DFT results

Pb2HgO2Cl2 (C2/m) by r2SCAN => volume 22.3 Å³ per atom
cobalt mononitride (P63mc, No. 186) by r2SCAN => density of states within about 0.2 eV of the Fermi level 0.627 states/eV per atom, mean Fermi velocity 4.558 10⁵ m/s, energy relative to the zinc blende structure 53.66 meV/atom
monoclinic SiAs (C2/m), Se on As's site, site 4i at 0.04 0 0.32 by r2SCAN+rVV10 with HSE06 band edges => zero phonon line (hole capture at charge -1) 0.77 eV, relaxation energy (hole capture at charge -1) 0.39 eV, mean phonon energy (hole capture at charge -1) 29 meV, classical barrier to nonradiative capture (hole capture at charge -1) 0.09 eV, emission peak if radiative (hole capture at charge -1) 0.38 eV, emission width at 300 K (hole capture at charge -1) 0.35 eV
(010) ZrSb surface (Cmcm, No. 63) by r2SCAN => work function 3.99 eV
Sr4Pd3Sn (Pmm2, No. 25), 119Sn Mössbauer spectrum by r2SCAN => isomer shift against CaSnO3 or SnO2 (Sn) 1.98 mm/s, quadrupole splitting (Sn) -0.75 mm/s, field gradient Vzz (Sn) 8.16 ×10²¹ V/m², field gradient's asymmetry (Sn) 0.82
GeAsSe (Pnna, No. 52), XPS Se 3d signal, reference: 2H-NbSe2, in space group 194 by r2SCAN => binding energy from the valence band top 53.38 eV, binding energy shift 0.28 eV, initial state part of the shift -0.24 eV, screening part of the shift 0.53 eV
(110) Pd3NiCu2 surface (P4/mmm, No. 123), film thickness 6.2 Å by PBEsol+DMFT => largest lasting moment of a d shell in the paramagnet 0.934 μB, largest instantaneous moment of a d shell 1.047 μB
cubic calcium fluoride (111)/tetragonal tungsten disilicide (110) by r2SCAN+rVV10 (remark: this method missed its lab check) => static permittivity of the film's bulk crystal along the normal 7.05, electronic permittivity of the film's bulk crystal along the normal 2.20